{"formula": "CaRhAsF", "sg": "No. 129", "xc": "r2SCAN", "cell volume V [Å³]": 132.2, "number of atoms in the cell": 8}